AuVOSe (space group Pmm2) | WC (remark: another spin order may be lower) | net magnetic moment 0.69 μB per formula unit
WVO4 (space group Pmn21) | DFT-PBEsol (remark: another spin order may be lower) | net magnetic moment 1.48 μB per formula unit
CsCo2S2 (space group I4/mmm) | r2SCAN+rVV10 (remark: the magnetic order is undecided) | net magnetic moment 0.00 μB per formula unit
Mn2Au5 (space group C2/m, #12) | DFT (LDA) (remark: other calculations of this phase find no net moment) | net magnetic moment 8.25 μB per formula unit
Sc8Sb (space group I4/mmm) | DFT-r2SCAN | net magnetic moment 0.00 μB per formula unit
LaCd2SbO6 (space group P42/n) | DFT-r2SCAN | net magnetic moment 0.00 μB per formula unit
Gd2Co7 (space group R-3m) | DFT-r2SCAN | net magnetic moment 4.29 μB per formula unit
Ag2InAlTe4 (space group I-4, #82) | r2SCAN+rVV10 | net magnetic moment 0.00 μB per formula unit
MnTe2 (space group R-3m) | DFT-HSE06 | net magnetic moment 3.13 μB per formula unit
Mn2FeIr2CoGa2 (space group P-4m2, #115) | DFT-PBEsol (remark: another spin order may be lower) | net magnetic moment 7.10 μB per formula unit
ScCr2AlO6 (space group R3, #146) | TASK | net magnetic moment 6.0 μB per formula unit
CsGaO2 (space group Cmc21) | DFT-r2SCAN | net magnetic moment 0.00 μB per formula unit
Sr3LaRu2Ta2O12 (space group P-1, #2) | DFT-r2SCAN (remark: the magnetic order is undecided) | net magnetic moment 1.0 μB per formula unit
KSmTe2 (space group R-3m) | r2SCAN+rVV10 (remark: 4f moments left out) | net magnetic moment 0.00 μB per formula unit
MnSiO3 clinopyroxene | rev-vdW-DF2 (remark: in its own antiferromagnetic order) | net magnetic moment 0.00 μB per formula unit
Sr2La2CoTe2O12 (space group R-3, #148) | LDA+U (remark: another spin order may be lower) | net magnetic moment 3.00 μB per formula unit
MnNi7 (space group Fm-3m) | DFT-HSE06 | net magnetic moment 9.41 μB per formula unit
AlCo2 (space group Fd-3m, #227) | WC (remark: another spin order may be lower) | net magnetic moment 2.53 μB per formula unit
CuNi(OH)6 (space group P1) | r2SCAN+U+rVV10 | net magnetic moment 0.00 μB per formula unit
TiFeSb (space group F-43m, #216) | DFT (LDA) | net magnetic moment 0.62 μB per formula unit
Fe5CoSe6 (space group P-3m1, #164) | DFT-PBE (remark: another spin order may be lower) | net magnetic moment 12.68 μB per formula unit
tetragonal KO2 (space group I4/mmm) | rev-vdW-DF2 | net magnetic moment 1.00 μB per formula unit
NpS (space group Fm-3m, #225) | DFT (LDA) (remark: another spin order may be lower) | net magnetic moment 3.65 μB per formula unit
Y2Co6Al3B (space group P-6m2, #187) | DFT (LDA) (remark: doubtful) | net magnetic moment 0.00 μB per formula unit
NbBr3 (space group Pmmn, #59) | r2SCAN+D4 | net magnetic moment 0.00 μB per formula unit
Sr2ZrRuO6 (space group P4/mmm) | DFT-HSE06 (remark: another spin order may be lower) | net magnetic moment 1.02 μB per formula unit
VWSb (space group I4/mmm, #139) | DFT-r2SCAN | net magnetic moment 0.00 μB per formula unit
Nb7Fe6 (space group R-3m, #166) | DFT-PBEsol (remark: other calculations of this phase find no net moment) | net magnetic moment 6.00 μB per formula unit
Rb2U(PO4)2 (space group P-3) | r2SCAN+U | net magnetic moment 2.00 μB per formula unit
HgBe3Te4 (space group Pmn2_1, #31) | r2SCAN+rVV10 | net magnetic moment 0.00 μB per formula unit
BiSc3O6 (space group P2_1, #4) | r2SCAN+rVV10 | net magnetic moment 0.00 μB per formula unit
LaBiAl2O6 (space group R3, #146) | DFT-r2SCAN | net magnetic moment 0.00 μB per formula unit